According to DFT-r2SCAN, a-Hf0.61Al0.22Sc0.09Y0.08O1.572N0.155 (remark: a learned potential made the glass) has a static dielectric constant of 18.517.

At the DFT-r2SCAN level, LaPrO2Te (space group No. 107) (remark: 4f levels left out) shows an energy above hull of 0.0 meV/atom, a density of 6.58 g/cm³ and a formation energy with spin-orbit coupling of -3.210 eV/atom.

According to DFT-r2SCAN, Sr3In2 (space group No. 15) has an interband ε2 (0.5 eV) of 34, an interband ε2 (0.75 eV) of 28, an interband ε2 (1 eV) of 28, an interband ε2 (1.25 eV) of 35, an interband ε2 (1.5 eV) of 21 and an interband ε2 (2 eV) of 10.

According to r2SCAN + SOC, negative charge carriers (e⁻) in HfAl4C4 (space group No. 164) (remark: The undoped crystal's own electrons and holes change the coefficient by 10 μV/K or more up to 10²⁰ per cm³ at 300 K, up to 10²¹ at 600 K and up to 10²¹ at 900 K, and the second set's often at heavier doping and lower temperature too. Those values, of which some even have their sign reversed, hang on the overlap, and on giving electrons and holes the same relaxation time. r2SCAN can close a real gap) has a Seebeck coefficient at 300 K (doping 1e+18 per cm³) of 1 μV/K, a Seebeck coefficient at 300 K (doping 1e+19 per cm³) of 1 μV/K and a Seebeck coefficient at 300 K (doping 1e+21 per cm³) of -7 μV/K.

According to DFT-r2SCAN, La2Ru2Ga (space group Cmce) has an electrons per atom (filled shells, Ga 4s) of 1.1, a band centre from the Fermi level (filled shells, Ga 4s) of -6.89 eV, an electrons per atom (filled shells, Ga 4p) of 2.0 and a band centre from the Fermi level (filled shells, Ga 4p) of -2.60 eV.

According to HLE17, NaBaHgSb (space group F-43m) has a theoretical widest gap near the Fermi level of 1.259 eV and a theoretical gap between filled and empty levels of 1.259 eV.

According to DFT-HSE06, AcLuTe3 (space group No. 63) has a density of 7.580 g/cm³, a mean distance to the nearest neighbour of 3.060 Å, a lattice constant a of 4.430 Å, a lattice constant b of 14.22 Å, a lattice constant c of 10.91 Å and a mean distance from Te to its 2 nearest neighbours of 3.020 Å.

At the r2SCAN+rVV10 level, NaSc2HfO2N2 (space group No. 166) shows a width of the clear window above the lowest plasmon of 1.04 eV, a width of the hyperbolic range of photon energy of 1.18 eV, a chroma C* of 44, a lightness L* of 70, a redness a* of -8 and a yellowness b* of 43.